First-principles data

Co₀.₅₁Fe₀.₁₇B₀.₃₂ glass / r2SCAN (remark: a learned potential made the glass) / vibrational entropy at 300 K: 2.72 k_B per atom / zero-point energy: 56.4 meV/atom
V4SiSe8 in F-43m, (001) surface, 14.9 Å film / PBEsol+DMFT / electronic heat capacity coefficient γ: 87.37 mJ/(mol K²)
tetragonal Mg₂Sc₂Co in I4/mmm / PBEsol+DMFT / electronic heat capacity coefficient γ: 14.175 mJ/(mol K²)
Na3AgPd2Te4 in Pmn21 / r²SCAN+rVV10, harmonic, at constant volume / harmonic heat capacity at 298 K by r2SCAN: 242 J/(mol K)
trigonal Ca₃Ni₂Cu₂P₄ in P-3m1 / r2SCAN / energy above hull: 50 meV/atom / cohesive energy: 4.27 eV/atom / states at Fermi level: 0.32 per eV per atom / unenhanced Sommerfeld coefficient: 8.4 mJ/(mol K²) / density: 4.26 g/cm³
monoclinic La₂GaN₃ in C2/c / r2SCAN / isochoric heat capacity (50 K): 27.6 J/(mol K) / isochoric heat capacity (100 K): 64.8 J/(mol K) / isochoric heat capacity (200 K): 106.2 J/(mol K) / isochoric heat capacity (298 K): 124.8 J/(mol K) / isochoric heat capacity (600 K): 142.2 J/(mol K) / isochoric heat capacity (1000 K): 147.0 J/(mol K)
tetragonal LuCu₂O₄ in I4₁/a / PBEsol+DMFT / electronic heat capacity coefficient γ: 20.993 mJ/(mol K²)
orthorhombic Ba₂TeO₅ in Pnma, element: Te / r²SCAN+rVV10, harmonic, at constant volume / harmonic heat capacity at 298 K by r2SCAN: 160.8 J/(mol K)
Pd4In in Imma / PBEsol+DMFT / electronic heat capacity coefficient γ: 6.305 mJ/(mol K²)
tetragonal PdCu₂ in I4/mmm / r2SCAN / energy above hull: 14 meV/atom / cohesive energy: 4.06 eV/atom / states at Fermi level: 0.26 per eV per atom / unenhanced Sommerfeld coefficient: 1.83 mJ/(mol K²) / density: 10.24 g/cm³
cubic AgGaCr₄S₈ in F-43m / r2SCAN / vibrational entropy (50 K): 24 J/(mol K) / vibrational entropy (100 K): 91 J/(mol K) / vibrational entropy (200 K): 238 J/(mol K) / vibrational entropy (298 K): 353 J/(mol K) / vibrational entropy (600 K): 581 J/(mol K) / vibrational entropy (1000 K): 756 J/(mol K)
triclinic FeSnF₆ in P-1 / r²SCAN+U / vibrational entropy (50 K): 19.2 J/(mol K) / vibrational entropy (100 K): 61.6 J/(mol K) / vibrational entropy (200 K): 141.6 J/(mol K) / vibrational entropy (298 K): 204.0 J/(mol K) / vibrational entropy (600 K): 330.4 J/(mol K) / vibrational entropy (1000 K): 428.8 J/(mol K)